orthorhombic Sr2Ga2S5 in Pbca, no. 61, at a temperature of 600 K by r2SCAN -> median MFP of heat-carrying phonons 17 nm, median group velocity vg of the heat carriers 2.4 km/s, median lifetime of heat-carrying phonons 6.5 ps
orthorhombic Rb3ScAs2 in Ibam, no. 72 by r2SCAN+rVV10 -> magnitude of CQ(As) 34.0 MHz, highest As NQR frequency 17.2 MHz
Hf2Rh4Pd2B in I4/mmm by r2SCAN -> bulk modulus B 228 GPa
tetragonal ordered InAs0.5P0.5 in P-4m2, no. 115 by r2SCAN+rVV10 -> ΔE(VB1–VB2) 0.00 eV